{"compound": "ordered Hf0.875Ti0.125O2", "space_group": "P1, no. 1", "method": "r²SCAN", "bulk modulus [GPa]": 159}
{"compound": "Y(SeO3)F", "space_group": "P21/c", "system": "at 600 K", "method": "r²SCAN", "lattice thermal conductivity [W/(m K)]": 1.7, "isotopically pure lattice thermal conductivity [W/(m K)]": 1.7, "lattice thermal conductivity in 100 nm grains [W/(m K)]": 1.5, "lattice thermal diffusivity [mm²/s]": 0.60, "isochoric heat capacity [MJ/(m³ K)]": 2.86, "heat capacity weighted anharmonic linewidth percent of frequency": 5.0}
{"compound": "BaSO3 (barium sulphite)", "space_group": "P2_1/m, no. 11", "method": "r²SCAN", "density [g/cm³]": 4.428, "mean distance to the nearest neighbour [Å]": 1.783, "lattice constant a [Å]": 4.656, "lattice constant b [Å]": 5.494, "lattice constant c [Å]": 6.630, "β of the conventional cell [°]": 106.0, "expt.": "density = 4.44 g/cm³ (monoclinic, 298 K)"}
{"compound": "BaIn(BF4)F2", "space_group": "P1, no. 1", "method": "r²SCAN", "elastic constant (C44) [GPa]": 15.8, "elastic constant (C55) [GPa]": 15.5, "elastic constant (C66) [GPa]": 15.9, "elastic constant (C14) [GPa]": 0.2, "elastic constant (C15) [GPa]": 1.3, "elastic constant (C16) [GPa]": -0.6}
{"compound": "Sr6CaSn(BO3)6", "space_group": "R-3, no. 148", "method": "r²SCAN", "mean Bader charge (Sr) [e]": 1.66, "mean Bader charge (Ca) [e]": 1.63, "mean Bader charge (Sn) [e]": 2.61, "mean Bader charge (B) [e]": 2.40, "mean Bader charge (O) [e]": -1.59}
{"compound": "ZrPd2Ga", "space_group": "Fm-3m, no. 225", "method": "HSE", "lowest optical phonon at the zone centre (negative if imaginary) [cm⁻¹]": 60.84}
{"compound": "beta-elemental tin", "space_group": "I4_1/amd, no. 141", "system": "+0.8% isotropic strain within the (100) plane", "method": "HSE", "density of states within about 0.2 eV of the Fermi level [states/eV per atom]": 0.415, "mean Fermi velocity [10⁵ m/s]": 14.25, "energy relative to the unstrained cell [meV/atom]": 0.936, "mean in-plane stress, positive in tension [GPa]": 0.393}
{"compound": "N (elemental nitrogen)", "space_group": "C2/c, no. 15", "system": "at p = 4 GPa", "method": "r2SCAN+D3(BJ)", "volume [Å³ per atom]": 14.2}
{"compound": "VAl8", "space_group": "I4/mmm, no. 139", "method": "r²SCAN", "colour CIELAB (L*)": 88, "colour CIELAB (a*)": 0.00, "colour CIELAB (b*)": -1, "colour CIELAB (C*)": 1}
{"compound": "CaMgIrSn", "space_group": "Cmc2_1, no. 36", "method": "r²SCAN", "nearest neighbours (Mg–Ir) [Å]": 2.70, "nearest neighbours (Ir–Sn) [Å]": 2.72, "nearest neighbours (Ca–Ir) [Å]": 2.89}
{"compound": "Mn2Au6Zn", "space_group": "P4_2/mnm, no. 136", "method": "r²SCAN", "nearest neighbours (Au–Zn) [Å]": 2.67, "nearest neighbours (Mn–Au) [Å]": 2.78}
{"compound": "CaLaCuTe2Se", "space_group": "Cmcm, no. 63", "method": "r2SCAN+rVV10", "field gradient Vzz (Te) [×10²¹ V/m²]": 15.9, "field gradient's asymmetry (Te)": 0.37, "field gradient Vzz (Se) [×10²¹ V/m²]": 12.7, "field gradient's asymmetry (Se)": 0.81}
{"compound": "Y3GeSe2(010)", "space_group": "Immm, no. 71", "method": "r²SCAN", "work function [eV]": 2.86}
{"compound": "Mg2ZnO3", "space_group": "Cc, no. 9", "system": "absolute temperature 600 K", "method": "r²SCAN", "frequency below which heat is carried in 100 nm grains (50%) [cm-1]": 101, "frequency below which heat is carried in 100 nm grains (90%) [cm-1]": 280}
{"compound": "γ-Nb4N3", "method": "r²SCAN", "plasma energy (a) [eV]": 6.0, "plasma energy (c) [eV]": 4.4}
{"compound": "orthorhombic MnP", "space_group": "Pnma", "system": "(210) surface", "method": "r²SCAN", "surface energy [J/m²]": 1.30}
{"compound": "Mg2P2Se6", "space_group": "R-3", "system": "Mg vacancy, in the growth that favours it most", "method": "r2SCAN+rVV10 with HSE06 band edges", "remark": "further charges may be stable", "formation energy with Fermi level in mid gap [eV]": 0.35}
{"compound": "CaAuIn4", "space_group": "Cmcm, no. 63", "method": "r²SCAN", "colour CIELAB (L*)": 87, "colour CIELAB (a*)": 2, "colour CIELAB (b*)": 0.00, "colour CIELAB (C*)": 2}
{"compound": "perovskite KMgF3", "space_group": "Pm-3m", "method": "vdW-DF-cx", "lattice constant a [Å]": 4.014, "expt.": "a = 4.01 Å (perovskite, cubic or pseudocubic cell)"}
{"compound": "double perovskite La2MgIrO6", "method": "r²SCAN", "mean phonon frequency (La) [cm-1]": 123, "mean phonon frequency (Mg) [cm-1]": 345, "mean phonon frequency (Ir) [cm-1]": 191, "mean phonon frequency (O) [cm-1]": 399}
{"compound": "TiAuB", "space_group": "P-3m1, no. 164", "method": "r²SCAN", "remark": "with spin-orbit coupling", "energy above competing phases [meV/atom]": 119}
{"compound": "MgDyAlPb2", "space_group": "P3m1", "method": "PBEsol+SOC", "density of states within about 0.2 eV of the Fermi level [states/eV per atom]": 1.603, "largest spin moment on one atom [μB]": 4.425, "largest orbital moment on one atom, in size [μB]": 2.895}
{"compound": "matlockite-type strontium chloride fluoride", "system": "F-on-Cl antisite defect (FCl), at the chemical potential limit most favorable to the defect", "method": "r2SCAN with HSE06 band edges", "formation energy with Fermi level in mid gap [eV]": 0.67}
{"compound": "CuGeAsS", "space_group": "R3m, no. 160", "method": "r²SCAN", "bulk modulus [GPa]": 76}